DFT results

With r2SCAN+U shifted to the HSE06 gap, we obtain for Rb2LiVCl6 [C2/m] an optical absorption edge at 1 μm⁻¹ (direct transitions only) of 3.19 eV, a calculated energy difference ΔE (absorption onset minus band gap) of 0.34 eV, an optical absorption edge at 10 μm⁻¹ (direct transitions only) of 4.30 eV, a linear absorption coefficient (direct transitions, 589 nm) of 0.00 per μm and a photovoltaic efficiency limit of a 0.5 μm film from direct optical transitions of 1.7 %.

With r²SCAN, we obtain for Mn$_2$AuC [R-3m, no. 166] a real permittivity ε′ at 633 nm of -4.6 and an imaginary part of the dielectric function at 633 nm of 21.

With r²SCAN, we obtain for KEuSiS$_4$ [P2$_1$, no. 4] (temp. 300 K) a frequency at 50% cumulative lattice thermal conductivity for 100 nm grains of 33 cm⁻¹ and a frequency at 90% cumulative lattice thermal conductivity for 100 nm grains of 71 cm⁻¹.

With NEVPT2, we obtain for Sc$_3$GaO$_6$ [R-3, no. 148] a Cr³⁺ ⁴T2 band energy of 2.199 eV and a ⁴A2→⁴T1(F) transition energy of Cr³⁺ of 3.23 eV.

Calculations on MgSc$_4$S$_5$ [I4/m, no. 87] with r²SCAN yield an ω$_p$ of 4.43 eV, an RMS Fermi velocity of 5.46 ×10⁵ m/s, a figure of merit ρ$_{0λ}$ of 14.8 ×10⁻¹⁶ Ω m², a min. plasma freq. of 3.86 eV, a Drude plasma energy (maximum over directions) of 5.39 eV and a product of bulk resistivity and mean free path (ρ$_{0λ}$) along the optimal axis of 10.9 ×10⁻¹⁶ Ω m².

With HSEsol+SOC, we obtain for Ca$_5$Mg [P-6m2, no. 187] an electronic density of states near the Fermi level (within about 0.2 eV) of 0.978 states/eV per atom.

Calculations on Co3O3(PO4) [R3m] with r2SCAN+U shifted to the HSE06 gap yield a refractive index in the long-wavelength limit of 2.14, an electronic dielectric constant of 4.59, a refractive index n (λ = 589 nm) of 2.28, a long-wavelength birefringence of 0.152, a birefringence (λ = 589 nm) of 0.196 and a ν$_d$ of 9.2.

Calculations on C6H18CaN2O7 [C2/c] with r2SCAN+rVV10 yield a C 2p electron count per atom (filled states) of 2.6, an occupied C 2p band center relative to the valence band maximum of -4.48 eV, an O 2p electron count per atom (filled states) of 4.9, an occupied O 2p band center relative to the valence band maximum of -3.16 eV, a N 2p electron count per atom (filled states) of 4.1 and an occupied N 2p band center relative to the valence band maximum of -3.71 eV.